First-principles data

Q: What does r²SCAN-L give for Mg2CdTeO6 [R3]?
A: The unit-cell volume (hexagonal axes, Z = 3) is 345.2 Å³.

Task: estimate the DFT-PBE result for InGa2As2Sb [P3m1].
Answer: unit-cell volume (Z = 1) 167.3 Å³

Task: estimate the DFT-r2SCAN result for TlBa2PbO6 [C2/m].
Answer: unit-cell volume 316.8 Å³, number of formula units Z 2 and volume per atom 15.84 Å³

Q: What does DFT-PBEsol give for GeGaSbSe4 [I-4m2]?
A: The unit-cell volume is 333.2 Å³, the number of atoms in the cell is 14 and the volume per atom is 23.80 Å³.

Task: estimate the PET-OMat-S (machine-learned potential) result for PbMgSnTe3 [P3m1].
Answer: unit-cell volume 190.3 Å³ and number of atoms in the cell 6

Q: What does DFT-r2SCAN give for La2MgPt4Sn3 [P-4m2]?
A: The unit-cell volume (10 atoms) is 224.3 Å³.

Q: What does DFT-r2SCAN give for WMn3C [Pm-3m]?
A: The unit-cell volume (5 atoms) is 55.10 Å³.

Task: estimate the DFT-r2SCAN result for VCrAlC [P-3m1].
Answer: unit-cell volume 92.72 Å³ and number of formula units Z 2

Task: estimate the MACE-MPA-0 (machine-learned potential) result for YbH4P2 [I4_1/amd].
Answer: unit-cell volume 420.9 Å³ and number of formula units Z 4

Q: What does PET-OMAD-S (machine-learned potential) give for wurtzite-stannite Cu2ZnGeS4 [Pmn2_1]?
A: The unit-cell volume (16 atoms) is 290.6 Å³.

Task: estimate the HSEsol result for Sr2PdN2 [Cmc21].
Answer: unit-cell volume 311.4 Å³ and number of atoms in the cell 20

Task: estimate the r²SCAN+rVV10 result for WTaSe4 [Cmm2].
Answer: unit-cell volume (Z = 2) 260.4 Å³ and volume per atom 21.70 Å³

Q: What does r²SCANh give for In4AlP4As [Imm2]?
A: The unit-cell volume is 499.0 Å³ and the number of formula units Z is 2.

Q: What does DFT-PBE give for ordered InP0.2As0.4Sb0.4 [Cm]?
A: The unit-cell volume is 630.6 Å³ and the number of atoms in the cell is 20.

Q: What does DFT-HSE06 give for La2CSe [R-3m]?
A: The unit-cell volume (hexagonal axes, Z = 3) is 295.8 Å³ and the volume per atom is 24.65 Å³.

Task: estimate the DFT-r2SCAN result for Zr2SeS2 [Immm].
Answer: unit-cell volume 215.5 Å³ and number of formula units Z 2

Task: estimate the DFT-r2SCAN result for Fe6PdPt3Ni4 [P1].
Answer: unit-cell volume (Z = 1) 177.5 Å³

Task: estimate the DFT-r2SCAN result for LiAgO [F-43m].
Answer: unit-cell volume 152.5 Å³, number of atoms in the cell 12 and volume per atom 12.71 Å³

Q: What does DFT-r2SCAN give for SrCuZn [Pnma]?
A: The unit-cell volume is 265.6 Å³ and the number of formula units Z is 4.

Q: What does GFN1-xTB (tight binding) give for CuI [P3m1] (remark: doubtful: it relaxed to a cell whose proportions differ from the given one's by over 8%)?
A: The unit-cell volume is 353.8 Å³ and the number of formula units Z is 6.

Task: estimate the MACE-MPA-0+D3(BJ) (machine-learned potential) result for In3GaP3As [Ima2].
Answer: unit-cell volume (32 atoms) 802.3 Å³

Task: estimate the DFT-r2SCAN result for Ti2BO [Cmcm].
Answer: unit-cell volume 160.0 Å³ and number of atoms in the cell 16

Task: estimate the r²SCAN+U result for In3CrO6 [R-3].
Answer: unit-cell volume (hexagonal axes) 734.4 Å³ and number of atoms in the cell 60

Q: What does DFT-r2SCAN give for RbCuO [Cmcm]?
A: The unit-cell volume is 282.0 Å³ and the number of atoms in the cell is 12.